{"compound": "YAu4Zn3", "space_group": "#166", "system": "Sc dopant on an Y site, 1 in every 4 substituted", "method": "OFR2", "density of states within about 0.4 eV of the Fermi level [states/eV per atom]": 0.368}
{"compound": "ZrSe", "space_group": "#194", "method": "r²SCAN-L", "density of states within about 0.4 eV of the Fermi level [states/eV per atom]": 0.413, "energy relative to the P-6m2 structure [meV/atom]": 95.70}
{"compound": "Au6Cu2Ga", "space_group": "#12", "method": "r²SCAN+SOC", "density of states within about 0.4 eV of the Fermi level [states/eV per atom]": 0.285}
{"compound": "ScPt2Ga7", "space_group": "#69", "system": "Sn dopant on a Ga site (12-fold site), 1 in every 21 substituted", "method": "MS-PBEl", "density of states within about 0.4 eV of the Fermi level [states/eV per atom]": 0.273}
{"compound": "MgPd4O8", "space_group": "#166", "system": "[11-20]–[1-100] shear strain: +2.4%", "method": "LDA", "remark": "doubtful: the cells may differ in a second way, such as a distortion that only some of them made, so their differences needn't come from the stated change", "density of states within about 0.4 eV of the Fermi level [states/eV per atom]": 0.519}